According to AMSET without the carriers' screening of phonons (r2SCAN's bands fitted to HSE06's, with spin-orbit coupling), CaGeSe2 (space group Pm) has a share of polar phonons in the pure crystal's scattering of holes at 900 K of 91 %, a ratio of the best axis's peak power factor with holes at 900 K by AMSET to the worst axis's at that doping of 3.6, a peak power factor with holes at 900 K by AMSET along the best axis of 24.0 μW/(cm K²), a conductivity with 10¹⁹ holes per cm³ at 900 K by AMSET of 27 S/cm and a mobility with 10¹⁹ holes per cm³ at 900 K by AMSET of 17 cm²/(V s).